KHg₂NbMo₂Te₂Se₄ (space group Amm2), carriers: holes, per-atom: 0.1 by r²SCAN -> superconducting temperature with 0.1 holes per atom in r2SCAN 5.4 K, superconducting temperature by anisotropic theory with 0.1 holes per atom in r2SCAN 6.3 K, electron-phonon coupling λ with 0.1 holes per atom in r2SCAN 0.77, logarithmic mean energy of the phonons that couple with 0.1 holes per atom in r2SCAN 11.4 meV
C₁₇H₁₆O (space group P2₁) by r2SCAN+rVV10 -> electron density of states mass 3.0 m_e, effective density of conduction states at 300 K 1.3e+20 per cm³, distance to the next conduction band 0.09 eV, hole mass 21 m_e, hole density of states mass 12 m_e, effective density of valence states at 300 K 1e+21 per cm³
HfSeH₂ (space group R3m), -2.25% (0001) biaxial strain by MACE-MPA-0 (machine-learned potential) -> lowest optical phonon at the zone centre (negative if imaginary) 155.2 cm⁻¹
LaMoO₄ (space group P4/nbm) by HSE -> sizes of the largest moments within atomic spheres (Mo) 0.47 μB
KBaB5O9 (space group P21/c), on the r2SCAN structure by G0W0@r2SCAN, plus r2SCAN's shift by spin-orbit coupling -> calculated band gap 8.21 eV
RuRh₂Pt (space group I-4m2), (100) face, 9.5-Å-thick slab by HSE03 -> calculated band gap 0.00 eV
BaCuSn2S4 (space group Cmcm) by r²SCAN -> unscreened plasma energy of free electrons 2.30 eV, least unscreened plasma energy over polarisations 1.84 eV, lowest plasmon 13.93 eV, interband onset 0.41 eV, sunlight absorbed by an opaque piece 69 %, daylight through a 10 nm film 59 %
Mg₂Al (space group P6₃/mmc) by DFT-LDA -> density of states within about 0.2 eV of the Fermi level 0.395 states/eV per atom